First-principles data

Calculations on Zr3NiCu2Al3 in P-62m with PBEsol yield a conventional cell volume of 143.9 Å³ and a number of atoms in the cell of 9.
With r²SCAN+rVV10, we obtain for Cs$_2$AuBi in Pmma a conventional cell volume of 417.7 Å³ and a number of formula units Z of 2.
With TM, we obtain for Ba$_2$ScS$_4$ in I4/mmm a conventional cell volume of 379.8 Å³ and a number of atoms in the cell of 14.
With r²SCAN+rVV10, we obtain for La$_9$Bi$_5$O$_5$ in P4/n a conventional cell volume (Z = 2) of 1043 Å³ and a volume per atom of 27.45 Å³.
With HSE06+D3, we obtain for Li$_2$GeO$_3$ (lithium metagermanate) in Cmc2$_1$ a conventional cell volume (Z = 4) of 244.1 Å³.
With PET-MAD-S 1.6 (machine-learned potential), we obtain for Sn3SSeTe in P3m1, trigonal a conventional cell volume (6 atoms) of 171.3 Å³ and a volume per atom of 28.56 Å³.
Calculations on CsCaPO$_4$ (cesium calcium phosphate) in P31c with r²SCAN+rVV10 yield a conventional cell volume (Z = 2) of 263.5 Å³.
Calculations on TiMo$_7$ in Im$\bar{3}$m with MACE-MPA-0 (machine-learned potential) yield a conventional cell volume of 252.8 Å³, a number of atoms in the cell of 16 and a volume per atom of 15.80 Å³.
Calculations on BaCa7Zn4S12 in Pm with PET-OMat-S (machine-learned potential) yield a conventional cell volume of 535.6 Å³ and a number of atoms in the cell of 24.
Calculations on LiRuPdIn in F$\bar{4}$3m with HISS+SOC yield a conventional cell volume of 239.3 Å³ and a number of formula units Z of 4.
Calculations on In$_2$GaAlSe$_6$ in C2/c with SevenNet-0+D3(BJ) (machine-learned potential) yield a conventional cell volume of 1005 Å³ and a number of formula units Z of 4.
Calculations on KCu2S3 in Cmcm with r2SCAN yield a conventional cell volume (24 atoms) of 500.9 Å³.
With r²SCAN+U, we obtain for monoclinic lithium metavanadate a conventional cell volume (Z = 8) of 464.8 Å³.
Calculations on Ag$_2$HfP$_2$ in P$\bar{3}$m1 with LAK yield a conventional cell volume of 96.86 Å³ and a number of atoms in the cell of 5.
Calculations on Cs$_2$HgSn$_3$S$_8$ in P2$_1$2$_1$2$_1$ with revPBE (remark: it relaxed far from the starting structure) yield a conventional cell volume of 2194 Å³ and a number of atoms in the cell of 56.
With r2SCAN, we obtain for Ti$_2$Au$_2$N in P$\bar{3}$m1 a conventional cell volume (5 atoms) of 71.45 Å³.
With r2SCAN, we obtain for HfCo$_8$ in I4/mmm a conventional cell volume of 211.1 Å³ and a number of atoms in the cell of 18.
With PBEsol, we obtain for monoclinic silver(I) carbonate a conventional cell volume of 147.7 Å³ and a number of atoms in the cell of 12.
With optB86b-vdW, we obtain for Re$_2$GaC in R3m a conventional cell volume (hexagonal axes) of 150.3 Å³, a number of atoms in the cell of 12 and a volume per atom of 12.52 Å³.
With CHGNet 0.3.0 (machine-learned potential), we obtain for W$_5$Ge$_3$ in I4/mcm a conventional cell volume of 496.8 Å³ and a number of formula units Z of 4.
With SevenNet-0+D3(BJ) (machine-learned potential), we obtain for Sr$_8$Si$_3$GeO$_{16}$ in P1 a conventional cell volume of 401.1 Å³ and a number of atoms in the cell of 28.
Calculations on VS$_2$ (vanadium disulfide) in I$\bar{4}$m2 with r2SCAN yield a conventional cell volume of 438.5 Å³ and a number of formula units Z of 8.
Calculations on Ti$_3$GeO$_8$ in C222 with r2SCAN yield a conventional cell volume of 269.8 Å³, a number of atoms in the cell of 24 and a volume per atom of 11.24 Å³.
Calculations on MgIn$_2$Te$_4$ (magnesium indium telluride) in I$\bar{4}$2m with r²SCAN+rVV10 yield a conventional cell volume (Z = 2) of 490.8 Å³ and a volume per atom of 35.06 Å³.